Calculated properties

Compound; Symmetry; Method; Unit cell volume (8 atoms) [Å³]; Volume per atom [Å³]
PdFr2F5; P4/mmm, tetragonal; PET-MAD-S 1.6 (machine-learned potential); 175.8; 21.97